Computed values

Compound, Space group, Functional, Result
K2MnBr5, #123, r2SCAN+U, conventional cell volume (Z = 1) 274.6 Å³
KMgAuSe2, #13, SevenNet-l3i5 (machine-learned potential), conventional cell volume (10 atoms) 288.8 Å³
SrSiN2, Cmce, r²SCAN, conventional cell volume 439.4 Å³; number of formula units Z 8
NbCdI4, #12, HSE06+D3(BJ), conventional cell volume (Z = 2) 373.5 Å³